Simulation summary

Formula; Space group; Method; Result
As2K2O6Ti; R-3m; DFT (r2SCAN); "unit cell volume (hexagonal axes, 33 atoms) 485.4 Å³; volume per atom 14.71 Å³"
ordered ZnSi0.25Ge0.75O3; P-1; DFT (r2SCAN); unit cell volume (20 atoms) 181.0 Å³
Cd2MgO3SZn; Pm; hybrid DFT (HSE06); "unit cell volume (Z = 1) 126.5 Å³; volume per atom 15.82 Å³"
Hf-Cu-Ag compound HfCuAg2; Fm-3m; DFT (r2SCAN); "unit cell volume 268.3 Å³; number of atoms in the cell 16"